According to r2SCAN, PdGaSi (#216) has a small-sphere absorption in water over the 400–700 nm range of 16 μm²/μm³ and a small-sphere absorption in water over the 700–1350 nm range of 6.0 μm²/μm³. According to HISS, SnAu$_{2}$F$_{8}$ (#2) has a computed VBM–CBM gap of 3.76 eV. According to r2SCAN, LaAuGe (#186) has a Drude plasma energy of 1.5 eV, an RMS Fermi speed of 0.32 ×10⁶ m/s, a logarithmic moment ω$_{ln}$ of the Eliashberg function of 9.1 meV, a coupling-weighted RMS phonon energy of 12 meV, a product λ⟨ω²⟩ of electron-phonon coupling strength and mean-square phonon energy of 36 meV² and an energy below which phonons contribute 50% of the EPC constant λ of 9.3 meV. According to r2SCAN, Fe$_{2}$Co (#164) has a lattice constant a of 4.009 Å, a lattice constant c of 4.924 Å, a crystallographic density D$_{x}$ of 8.268 g/cm³, a ⟨d$_{NN}$⟩ of 2.455 Å, a shortest center-to-vertex distance in the Fe coordination polyhedron of 2.454 Å and a maximum first-shell Fe–neighbour separation r$_{max}$ of 2.464 Å. According to HSE06, Mn$_{13}$FeSi$_{2}$O$_{22}$ (#164) has a computed E$_{g}$ (one spin channel) of 4.18 eV. According to PBEsol+DMFT, La$_{2}$ZrTiSiGe (#17) ((1+1) SL) has a max. long-lived d moment (PM state) of 0.418 μB, a maximum equal-time d-shell moment of 1.669 μB and a ratio of the quasiparticle effective mass to the band mass of 1.129. At the r2SCAN level, the (001) facet of PbTi$_{3}$O$_{7}$ (#11) (another cut of the same face) shows a surface energy σ of 1.04 J m⁻². According to r²SCAN shifted to the HSE06 gap, SrLaON (#123) has a n$_{∞}$ of 2.39, an electronic part of the relative permittivity (ε$_{el}$) of 5.70, a n(589 nm) of 2.56, a long-wavelength Δn of 0.209, a birefringence (λ = 589 nm) of 0.478 and a direct absorption onset at α = 1 μm⁻¹ of 1.43 eV. At the r2SCAN level, RhPtSb4 (P21/c) shows a spectral reflectance R(λ) at 450 nm of 57 %, a spectral reflectance R(λ) at 550 nm of 56 %, a spectral reflectance R(λ) at 633 nm of 54 % and a spectral reflectance R(λ) at 650 nm of 54 %. At the r2SCAN level, AcPtSnO$_{6}$ (#163) shows a computed VBM–CBM gap of 0.00 eV. At the WC level, the (11$\bar{2}$0) facet of MoRu$_{2}$Co (#187) (thickness t = 8.1 Å) shows a computed VBM–CBM gap of 0.00 eV. According to r2SCAN, Ti$_{3}$Cu$_{2}$Au$_{2}$ (#139) (remark: metallic, and in good metals electrons carry most of the heat) has a ratio of bulk to shear moduli (K/G) of 2.21, a v$_{l}$ of 4.93 km s⁻¹, a speed of sound (transverse waves) of 2.62 km s⁻¹, a v$_{m}$ of 2.93 km s⁻¹, a Debye temp. of 352 K and a minimum lattice contribution to the thermal conductivity of 0.92 W m⁻¹ K⁻¹. At the r2SCAN level, Sr$_{2}$ZnMoN$_{4}$ (#59) shows a frequency of the most intense Raman mode of 916 1/cm, an area percentage of the strongest Raman peak of 34, a scattering efficiency of the strongest Raman line of 750 ×10⁻⁹ per cm per sr, a total Raman efficiency S$_{tot}$ of 2200 ×10⁻⁹ per cm per sr and a mean ε$_{∞}$ of 5.73. According to r2SCAN, Nb$_{2}$VIr (#131) has a spectral width of the indefinite-permittivity range of 0.00 eV and a mean imaginary part of the interband dielectric function from 800 to 2500 nm of 65. According to r²SCAN+U+rVV10, C$_{4}$H$_{8}$CoO$_{7}$ (#2) has a single-crystal elastic constant C11 of 43.6 GPa, a single-crystal elastic constant C12 of 23.7 GPa, a single-crystal elastic constant C13 of 22.7 GPa, a single-crystal elastic constant C22 of 56.2 GPa, a single-crystal elastic constant C23 of 36.6 GPa and a single-crystal elastic constant C33 of 102 GPa. At the r2SCAN level, GdOsB$_{2}$ (#62) shows a g(E$_{F}$) of 0.40 per eV per atom.